Q: What does PET-MAD-S 1.6 (machine-learned potential) give for TiWAl6 [C2/m]?
A: The unit cell volume is 242.3 Å³, the number of formula units Z is 2 and the volume per atom is 15.14 Å³.

Q: What does HSE give for CuMgN [I4/mmm]?
A: The cell volume is 314.2 Å³, the number of formula units Z is 8 and the volume per atom is 13.09 Å³.

Q: What does r²SCAN give for Ti2NbSi [Cmcm]?
A: The volume of the conventional unit cell is 261.1 Å³ and the number of atoms in the cell is 16.

Task: estimate the GGA-PBEsol result for Ca2Mg2OF6 [Pmmn].
Answer: unit cell volume (22 atoms) 271.4 Å³ and volume per atom 12.34 Å³

Task: estimate the GGA-PBEsol result for VW [P21/m].
Answer: volume of the unit cell (4 atoms) 57.28 Å³

Task: estimate the r2SCAN+D3(BJ) result for CNH6F [R3m].
Answer: unit cell volume (hexagonal axes, Z = 3) 216.7 Å³

Q: What does r2SCAN+rVV10 give for Nb2MoTe4 [I4/mmm]?
A: The unit cell volume is 335.0 Å³, the number of atoms in the cell is 14 and the volume per atom is 23.93 Å³.

Task: estimate the GGA-PBEsol result for In6GaSb7 [R3].
Answer: unit cell volume (hexagonal axes, Z = 3) 1416 Å³

Task: estimate the r2SCAN+U result for Zn2FeCr3O8 [R-3m].
Answer: unit cell volume (hexagonal axes) 438.1 Å³ and number of formula units Z 3

Task: estimate the r²SCAN result for Zn2TiSnO6 [R3].
Answer: unit cell volume (hexagonal axes) 323.3 Å³, number of formula units Z 3 and volume per atom 10.78 Å³

Q: What does r2SCAN+D3(BJ) give for Nb4AlC2As [P-6m2]?
A: The volume of the conventional unit cell (Z = 1) is 114.5 Å³.

Q: What does PET-MAD-S 1.6 (machine-learned potential) give for Ti3NbAl2N2 [P3m1]?
A: The cell volume is 107.0 Å³ and the number of atoms in the cell is 8.